DFT results

We ran MACE-MPA-0 (machine-learned potential) on CaMgAl2O5 (Cm) and found that its volume is 11.0 Å³/atom. When C10H18O7 (P2_1, No. 4) is calculated with HSE, the calculated least direct gap is 6.65 eV and the calculated band gap with spin-orbit coupling is 6.63 eV. When a Fe4N(111)/PdCu3(111) stack, lattice match 2 is calculated with r2SCAN+rVV10, the work of separation is 4.20 J/m², the shortest distance across is 2.53 Å and the contact potential is -0.00116 eV. We ran r²SCAN on Hf3Mn2Cu (P4/mmm, No. 123) and found that its absorption of a small sphere in water (400 to 700 nm) is 19 μm²/μm³ and its absorption of a small sphere in water (700 to 1350 nm) is 7.6 μm²/μm³.